cubic LuPaRh$_2$ (Fm$\bar{3}$m) / DFT (r2SCAN) / magnetic moment: 0.17 μB per formula unit
NaCoF4 (Pbcn) / DFT (r2SCAN) / total spin moment: 0.00 μB/formula unit
triclinic CdNiO$_6$V$_2$ (P1) / DFT (r2SCAN) (remark: another spin order may be lower) / magnetic moment: 4.0 μB per formula unit
AgZn2GaSe4 (I-4) / r²SCANh / magnetic moment per formula unit: 0.00 μB
perovskite O$_3$TiY (Pnma) / r²SCANh / net moment: 1.0 μB/formula unit
cubic N$_4$VZr$_3$ (Pm$\bar{3}$m) / v2-sregTM (remark: not the ground state) / total magnetic moment: 2.39 μB per formula unit
CoCuPt2NiAl5 (Amm2) / hybrid DFT (HSE06) (remark: another spin order may be lower) / total spin moment: 1.48 μB/formula unit
tetragonal AlKO$_2$ (I$\bar{4}$2d) / DFT (r2SCAN) / magnetic moment per formula unit: 0.00 μB
CsNb3O8 (C2/m) / hybrid DFT (HSE06) / total spin moment per formula unit: 0.00 μB
orthorhombic Ag$_2$BaHg$_2$S$_4$ (Pccm) / r²SCAN+rVV10 / total spin moment: 0.00 μB/formula unit
cubic PaTe (Pm$\bar{3}$m) / r²SCAN+rVV10 / magnetic moment: 0.00 μB/formula unit
tetragonal Hf$_3$MgMo (P4/nmm) / DFT (r2SCAN) / total magnetic moment: 0.2 μB/formula unit
trigonal Br$_2$Er$_2$N (P$\bar{3}$m1) / r²SCAN+rVV10 (remark: 4f moments left out) / total spin moment: 0.00 μB/formula unit
rhombohedral Cr$_4$KS$_8$ (R$\bar{3}$m) / DFT (r2SCAN) (remark: the magnetic order is undecided) / total magnetic moment: 0.00 μB per formula unit
Ba2NiAlF9 (P21) / DFT (r2SCAN) (remark: another spin order may be lower) / total spin moment: 2.00 μB per formula unit
LiLaYTaO6 (Pc) / DFT (r2SCAN) / total spin moment: 0.00 μB per formula unit